We ran r²SCAN+rVV10 with HSE06 band edges on a tetragonal RbN3(112)/tetragonal LaOBr(001) heterostructure and found that its VBO (RbN3 relative to LaOBr) is 1.38 eV and its CBO (RbN3 relative to LaOBr) is 1.91 eV. When Br2Cl4Rb2Sn in I4/mmm, #139 is calculated with r²SCAN+rVV10, the m* of holes parallel to the (001) plane is 2.4 m0 and the mh* along c is 0.94 m0. When CdSb2 in P21/c, #14 is calculated with strained cells' levels (r²SCAN, without spin-orbit coupling), the DP constant for holes is 2.6 eV. We ran r²SCAN with HSE06 band edges on the point defect Al_Sn in As3NSn2Zn2 in C2, #5 (in equilibrium with the competing phases the host would decompose into) and found that its formation energy (charge 0, Fermi level at VBM) is 2.40 eV and its formation energy (charge -1, Fermi level at VBM) is 2.41 eV. When C13H6HgN4OS2 in C2/c is calculated with r²SCAN+rVV10, the Hg 5d orbital occupancy per atom is 9.9, the barycentre of the filled part of the Hg 5d band referenced to the valence band edge Ev is -5.67 eV, the C 2p orbital occupancy per atom is 2.6, the barycentre of the filled part of the C 2p band referenced to the valence band edge Ev is -4.68 eV, the O 2p orbital occupancy per atom is 4.5 and the barycentre of the filled part of the O 2p band referenced to the valence band edge Ev is -3.44 eV. When RbZnNpS3 in Cmcm is calculated with r²SCAN+rVV10, the Np-site μ_spin magnitude (incl. SOC) is 3.49 μ_B. We ran DFT-r2SCAN on Al2NiZr in R-3m, #166 and found that its interband ε2 averaged over 800–2500 nm is 32. We ran DFT-PBEsol on lithium orthoniobate in I4/mmm, #139 (4.5 GPa) (remark: without LO-TO splitting) and found that its ω_max(Γ) is 695 cm^-1.